compound & symmetry & method & remark & result \\
\hline
Sc$_{3}$Ru$_{2}$Al & P4/mmm, #123 & HISS & - & calculated band gap 0.00 eV \\
Cu$_{4}$Zn & I4/m, #87 & r2SCAN meta-GGA & - & reflectance (450 nm) 54 %; reflectance (550 nm) 71 %; reflectance (633 nm) 92 %; reflectance (650 nm) 94 % \\
Na2Mg(SO4)2·4H2O & P21/c & r2SCAN meta-GGA & - & strongest infrared line 3495 cm-1; strongest infrared line's intensity 2462 km/mol; total infrared intensity 19027 km/mol; highest polar longitudinal frequency 3542 cm-1 \\
SrGe$_{7}$P$_{12}$ & R-3, #148 & r2SCAN meta-GGA & without LO-TO splitting & top optical phonon 439 cm-1 \\
Li2RbAsSe4 & I-42m, no. 121 & r²SCAN+rVV10 shifted to the HSE06 gap & - & refractive index at long wavelengths 2.26; electronic permittivity 5.10; refractive index at 589 nm 2.43; birefringence at long wavelengths 0.054; birefringence at 589 nm 0.066; onset of direct absorption at 1 per μm 2.73 eV \\
YScIn$_{2}$N$_{4}$ & R-3m, #166 & GW (G0W0 from r²SCAN) & - & calculated band gap 2.87 eV \\
Ca3Y9Al18CrSiO48 & P1, no. 1 & r²SCAN+U & - & electron density of states mass 14 m_e; effective density of conduction states at 300 K 1.3e+21 per cm³; distance to the next conduction band of its spin 0.00 eV; distance to the conduction bottom of the other spin 1.14 eV; hole mass 15 m_e; hole density of states mass 6.0 m_e \\
CaZn2Si2O7·H2O & Aea2 & GW (G0W0 from r²SCAN) & - & calculated band gap 6.78 eV \\
Zr$_{3}$Co$_{2}$In$_{3}$ & P-62m, #189 & DFT-LDA & - & density of states within about 0.2 eV of the Fermi level 0.548 states/eV per atom \\
Mg$_{3}$InGa$_{4}$ & Pmma, #51 & r2SCAN meta-GGA & - & interband ε2 (0.5 eV) 227; interband ε2 (0.75 eV) 105; interband ε2 (1 eV) 57; interband ε2 (1.25 eV) 37; interband ε2 (1.5 eV) 30; interband ε2 (2 eV) 20 \\
MnFeAl$_{2}$ & I4/mmm, #139 & r2SCAN meta-GGA & - & elastic constant (C11) 166 GPa; elastic constant (C12) 120 GPa; elastic constant (C13) 86.5 GPa; elastic constant (C33) 162 GPa; elastic constant (C44) 112 GPa; elastic constant (C66) 141 GPa \\
P63/mcm Zr5Si3(10-10) on P63/mmc WS2(0001) & - & r²SCAN+rVV10 & this method failed a lab check: work of separation & work of separation 1.62 J/m² \\